DFT results

We ran DFT (r2SCAN) on the Ni₄Ta₅P₄ (100) surface [I4/m] (terminated by a half-occupied layer of Ta, with P beneath) and found that its surface energy is 2.6 J/m2. We ran r2SCAN+rVV10 on Li2Ba2BiP [P-6m2] and found that its field gradient Vzz (Ba) is -1.94 ×10²¹ V/m², its field gradient's asymmetry (Ba) is 0.00, its quadrupole coupling size (Ba) is 11.1 MHz, its highest NQR line (Ba) is 5.54 MHz, its field gradient Vzz (Bi) is 14.9 ×10²¹ V/m² and its field gradient's asymmetry (Bi) is 0.00. When CaAgK₂Br₅ [Cmc2₁] is calculated with r2SCAN+rVV10, the hole mass (along a) is 1.4 m_e and the hole mass (along c) is 1.5 m_e. We ran DFT (r2SCAN) on ScCd₃Cs₂F₁₂ [R3̄m] and found that its net moment is 0.1 μB/atom. When LaAuOSe [P4bm] is calculated with DFT (r2SCAN), the electron density of states mass is 0.35 m_e, the effective density of conduction states at 300 K is 5.3e+18 per cm³, the distance to the next conduction band is 0.21 eV, the hole mass is 0.75 m_e, the hole density of states mass is 1.7 m_e and the effective density of valence states at 300 K is 5.5e+19 per cm³. We ran DFT (r2SCAN) on Al₂GaB₂As₅ [Imm2] and found that its lattice constant a is 3.724 Å, its lattice constant b is 3.732 Å, its lattice constant c is 27.24 Å, its density is 4.561 g/cm³ and its mean distance to the nearest neighbour is 2.288 Å. When tantalum triselenide [P2₁/m] (absolute temperature 600 K) is calculated with r2SCAN+rVV10 (remark: metallic, and in good metals electrons carry most of the heat; the lattice part leaves out scattering by electrons, so may be too high), the lattice thermal conductivity (a) is 1.4 W/(m K), the lattice thermal conductivity (b) is 6.2 W/(m K) and the lattice thermal conductivity (c) is 1.4 W/(m K). When gallium-site cadmium (site 2 of 4) in Ga₄In₄N₇As [Pm] (with 12.5% cadmium) is calculated with hybrid DFT (HSE06), the density of states within about 0.4 eV of the Fermi level is 0.023 states/eV per atom. When electrons in CdBaGe [P6₃/mmc] is calculated with HSE06+SOC, the Seebeck coefficient at 300 K (doping 1e+18 per cm³) is -11 μV/K, the Seebeck coefficient at 300 K (doping 1e+19 per cm³) is -15 μV/K, the Seebeck coefficient at 300 K (doping 1e+20 per cm³) is -41 μV/K and the Seebeck coefficient at 300 K (doping 1e+21 per cm³) is -45 μV/K. When Co₂MnCr [P4/mmm] is calculated with r2SCAN+SOC, the orbital moments (spins along c, Cr) is -0.016 μB, the orbital moments (spins along c, Co) is 0.068 μB, the orbital moments (spins along a, Cr) is -0.006 μB and the orbital moments (spins along a, Co) is 0.064 μB. When PdNi₃Ti₄ [R3̄m] is calculated with DFT (r2SCAN), the wavelength (dip in reflectance) is 610 nm and the reflectance (dip in reflectance) is 39 %. When RhAg₂SrF₈ [P2/m] is calculated with DFT (r2SCAN), the electrons per atom (filled shells, Ag 4d) is 9.7, the band centre from the Fermi level (filled shells, Ag 4d) is -1.60 eV, the electrons per atom (filled shells, Rh 4d) is 6.9, the band centre from the Fermi level (filled shells, Rh 4d) is -2.53 eV, the electrons per atom (filled shells, F 2p) is 5.6 and the band centre from the Fermi level (filled shells, F 2p) is -4.17 eV. When InAu₅Ge [P4/mmm] is calculated with DFT (r2SCAN), the states at the Fermi level is 0.31 per eV per atom. When oxygen-site carbon in alpha-niobium(IV) oxide (Wyck. 16f, x/a = 0.01, y/b = 0.37, z/c = 0.99) is calculated with r2SCAN with HSE06 band edges (remark: further charges may be stable; The perfect crystal gains by a distortion that a defect or a carrier set off in another calculation, so it is probably unstable at 0 K, and these numbers are for the undistorted form), the zero phonon line (hole capture at charge -1) is 0.97 eV, the relaxation energy (hole capture at charge -1) is 0.44 eV, the mean phonon energy (hole capture at charge -1) is 48 meV, the lower bound on the Huang Rhys factor (hole capture at charge -1) is 9.1, the classical barrier to nonradiative capture (hole capture at charge -1) is 0.16 eV and the emission peak if radiative (hole capture at charge -1) is 0.54 eV. We ran DFT (r2SCAN) on chalcopyrite GaInP₂ [I4̄2d] and found that its band gap's slope at 300 K (by thermal expansion) is -0.08 meV/K, its band gap's zero point shift (by thermal expansion) is -31 meV and its band gap's shift at 300 K (by thermal expansion) is -39 meV. When GaYF₆ [Fm3̄m] (+2% biaxial (001) strain at constant perpendicular cell length) is calculated with DFT (r2SCAN) (remark: without LO-TO splitting), the top optical phonon is 616 cm-1. When Pb₂I₃Cl [P3̄m1] is calculated with r2SCAN+rVV10, the field gradient Vzz (I) is 3.49 ×10²¹ V/m², the field gradient's asymmetry (I) is 0.96, the quadrupole coupling size (I) is 58.0 MHz, the highest NQR line (I) is 15.4 MHz, the field gradient Vzz (Cl) is -3.22 ×10²¹ V/m² and the field gradient's asymmetry (Cl) is 0.00. We ran r2SCAN+rVV10 on the YAlO₃(100) (orthorhombic perovskite structure)–Nb(110) interface and found that its spacing is 1.59 Å. We ran hybrid DFT (HSE06) on C₁₅H₁₅IN₂O₄ [Cc] and found that its calculated least direct gap is 3.35 eV, its calculated band gap with spin-orbit coupling is 3.30 eV and its calculated least direct gap with spin-orbit coupling is 3.33 eV. When Ti2Rh9Sn [P4/mmm] is calculated with DFT (r2SCAN), the mean Bader charge (Ti) is 1.57 e, the mean Bader charge (Rh) is -0.45 e and the mean Bader charge (Sn) is 0.87 e. We ran r2SCAN+rVV10 on NpTe₃ [Cmcm] and found that its net moment is 0.0 μB/atom. When CaLiAs [F4̄3m] is calculated with hybrid DFT (HSE06), the volume is 21 Å³/atom. We ran DFT (PBEsol) on Co₂MnVTa₂ [C2/m] and found that its lowest optical phonon at the zone centre (negative if imaginary) is 116.6 cm⁻¹. We ran DFT (r2SCAN) on YNiAgZn [R3m] (remark: without LO-TO splitting) and found that its top optical phonon is 209 cm-1. We ran MACE-MPA-0 (machine-learned potential) on Y₂TeSeF₂ [C2/m] and found that its volume is 24 Å³/atom. When Fe₂MgO₃ [C2/m] (1.5 GPa) is calculated with r2SCAN+rVV10 (remark: not the ground state), the volume is 10 Å³/atom. We ran hybrid DFT (HSE06) on a neutral molybdenum vacancy defect (site 1 of 7) in Mo₁₃Ti₃ [Amm2] (periodic cell with 32 atoms) and found that its density of states within about 0.4 eV of the Fermi level is 0.601 states/eV per atom. When IrAlLi₄O₆ [C2] is calculated with hybrid DFT (HSE06), the calculated band gap is 1.1 eV. We ran DFT (r2SCAN) on Ru₂SrO₆ [P6₃/mcm] and found that its energy above hull is 0.0 meV/atom, its cohesive energy is 5.16 eV/atom and its density is 5.16 g/cm³. When Bi3NbO7 [C2221] is calculated with DFT (r2SCAN), the calculated smallest direct gap is 2.435 eV. We ran DFT (PBEsol) on Sn₂SrBaN₄ [I4̄] (remark: without LO-TO splitting) and found that its top optical phonon is 654 cm-1. We ran DFT (r2SCAN) on Co8Ge [I4/mmm] and found that its net moment is 1.6 μB/atom.